First-principles data

Ag2Al (P2_1/m, #11); r2SCAN meta-GGA; imaginary part of the interband dielectric function at 0.5 eV 73; imaginary part of the interband dielectric function at 0.75 eV 48; imaginary part of the interband dielectric function at 1 eV 40; imaginary part of the interband dielectric function at 1.25 eV 30; imaginary part of the interband dielectric function at 1.5 eV 21; imaginary part of the interband dielectric function at 2 eV 19
MnFePd6 (P4/mmm, #123); r2SCAN with spin–orbit coupling; MAE/V -0.047 MJ/m³; magnetocrystalline anisotropy energy -0.017 meV per magnetic atom; spin-only saturation magnetization μ₀M_s 0.93 T
monoclinic CuAl(11-2)/rhombohedral RbNdS2(10-14); r2SCAN+rVV10 with HSE06 band edges (remark: this method failed a lab check: a barrier's change between two metals on one substrate; 4f levels left out); barrier height ΦBn 0.725 eV; barrier height ΦBp 2.35 eV
TlAlW2O8 (P-3m1, #164); PBEsol0; theoretical minimum direct band gap 7.000 eV; median optical excitation energy 10.30 eV
BaAl2P2 (P2_1/c, #14), evaluated at temperature T = 600 K; r2SCAN meta-GGA; κL,a 1.5 W/m·K; κL,b 1.7 W/m·K; LTC along the c-axis 1.9 W/m·K
Sc2CS (R-3m, #166); r2SCAN meta-GGA; interband transition threshold 0.66 eV; αs (opaque sample) 63 %; fraction of daylight transmitted by a 10-nm-thick film 36 %; width of the hyperbolic region 0.00 eV; mean imaginary dielectric constant ε₂ due to interband transitions at wavelengths of 800 to 2500 nm 5.0
W2Ru3Ga (P4/mmm, #123); r2SCAN meta-GGA; D(EF) with spin-orbit interaction 0.76 per eV per atom
Y3Ga5SnO14 (P321, #150); r2SCAN meta-GGA; cell volume per atom 12.3 Å^3/atom
TaTi3C4 (Cmmm), neutral C interstitial, 32-atom cell; HISS; density of states within about 0.4 eV of the Fermi energy 0.162 states/eV per atom
cubic LiBr(100) on a cubic ZnSe(110) substrate; r2SCAN+rVV10; work of separation (WoS) 0.329 J/m^2; shortest interatomic distance across the interface 2.64 Å; interface dipole (ID) -0.437 eV
MoSSe (Cm); HSE06+D3(BJ); theoretical minimum direct band gap 1.927 eV
Mn5SiB2 (I4/mcm); r2SCAN meta-GGA; mean Bader basin volume V_Bader of Mn 10.1 Å^3; mean Bader basin volume V_Bader of Si 13.8 Å^3; mean Bader basin volume V_Bader of B 8.5 Å^3